## MoP(10-10) on IrP3(110)
r2SCAN+rVV10 with HSE06 band edges results
remark: this method failed a lab check: a barrier's change between two metals on one substrate
electron barrier: 0.98 eV
hole barrier: -0.28 eV

## Sn2ZrS4Te2 (P3m1)
rVV10 results
lowest optical phonon at the zone centre (negative if imaginary): 15.61 cm⁻¹

## intermetallic NiPt6Cu2 (Fmmm)
r²SCAN results
sizes of spin moments (with spin-orbit coupling, Ni): 1.05 μB

## intermetallic SrPt4Bi (F-43m)
r²SCAN results
volume: 19.4 Å³ per atom